Computed values

O2W in R3m, No. 160; PBE+D3(BJ); cell volume V (hexagonal axes, Z = 3) 104.1 Å³; volume per atom 11.57 Å³
As2Ge2Hf3Pd4 in Immm, No. 71; r2SCAN meta-GGA; cell volume V (Z = 2) 373.8 Å³
AsI6P in R3, No. 146; r2SCAN+D3(BJ); cell volume V (hexagonal axes) 948.1 Å³; number of atoms in the cell 24
Fe5Ga3Si2 in Cmcm; r2SCAN meta-GGA; cell volume V (Z = 4) 526.8 Å³